DFT results

r²SCAN+rVV10 gives SiGe3 in Imm2, no. 44 a unit cell volume of 349.3 Å³ and a number of formula units Z of 4.

r2SCAN meta-GGA gives MgSO4 (magnesium sulfate) in I-4, no. 82 a volume of the conventional unit cell of 204.5 Å³, a number of atoms in the cell of 12 and a volume per atom of 17.04 Å³.

DFT (PBE) predicts that rutile-type tantalum dioxide has a cell volume V of 72.00 Å³ and a number of atoms in the cell of 6.

OFR2 gives rhombohedral barium titanate a unit cell volume (hexagonal axes) of 191.2 Å³ and a number of atoms in the cell of 15.

DFT-LDA predicts that cubic perovskite BaRuO3 in Pm-3m has a volume of the unit cell of 60.88 Å³, a number of atoms in the cell of 5 and a volume per atom of 12.18 Å³.

r²SCAN+rVV10 gives Ag2HgSnSe2S2 in C2, no. 5 a unit cell volume of 411.7 Å³ and a number of formula units Z of 2.

r2SCAN meta-GGA predicts that GdMo6S8 in R-3 has a volume of the conventional unit cell (hexagonal axes, Z = 3) of 823.5 Å³.

r2SCAN meta-GGA gives zircon-type yttrium arsenate a volume of the conventional unit cell (24 atoms) of 315.8 Å³.

r²SCAN+rVV10 predicts that Bi3S4 in R-3m, no. 166 has a conventional cell volume (hexagonal axes) of 549.8 Å³ and a number of formula units Z of 3.

DFT-LDA predicts that CuAu-ordered GaAlAs2 in P-4m2, no. 115 has a unit-cell volume of 89.29 Å³ and a number of formula units Z of 1.

r2SCAN meta-GGA gives TaNbWMn in P4mm, no. 99 a unit cell volume of 62.40 Å³ and a number of formula units Z of 1.

r2SCAN meta-GGA gives Y2PSe in R-3m a conventional cell volume (hexagonal axes) of 281.4 Å³ and a number of formula units Z of 3.

r2SCAN meta-GGA gives AcN2 in C2/c a volume of the unit cell (12 atoms) of 193.3 Å³.

DFT (PBEsol) predicts that AuNiSn4 in P4/mmm, no. 123 has a unit cell volume (Z = 1) of 133.8 Å³.

DFT (PBEsol) gives Al6WO12 in R-3, no. 148 a unit cell volume (hexagonal axes) of 518.1 Å³, a number of formula units Z of 3 and a volume per atom of 9.090 Å³.

DFT (PBE) gives Fe3Al in P63/mmc a unit-cell volume (Z = 2) of 97.12 Å³ and a volume per atom of 12.14 Å³.

r2SCAN meta-GGA predicts that TiTa2W4 in C2/m, no. 12 has a unit cell volume of 231.5 Å³ and a number of atoms in the cell of 14.

PET-OMat-S (machine-learned potential) gives Cd2TlPN4 in Pmn2_1, no. 31 a volume of the unit cell of 229.9 Å³ and a number of formula units Z of 2.

r²SCAN-L gives Cd5MgSe4Te2 in P3m1, no. 156 a cell volume of 368.7 Å³ and a number of atoms in the cell of 12.

MACE-MPA-0 (machine-learned potential) gives CdGaSbSe in R3m a unit cell volume (hexagonal axes) of 358.1 Å³ and a number of atoms in the cell of 12.

r2SCAN meta-GGA predicts that ErH3O3 in P6_3/m, no. 176 (remark: not the ground state) has a cell volume V of 118.3 Å³ and a number of atoms in the cell of 14.

PET-OMAD-S (machine-learned potential) gives theta-alumina a cell volume of 188.7 Å³ and a number of atoms in the cell of 20.

r²SCAN+D3(BJ) gives TlGaSeTe in R3m a unit cell volume (hexagonal axes) of 363.0 Å³ and a number of formula units Z of 3.

DFT (PBEsol) gives Ti2WP2 in P4/mbm, no. 127 a volume of the conventional unit cell (Z = 2) of 137.7 Å³.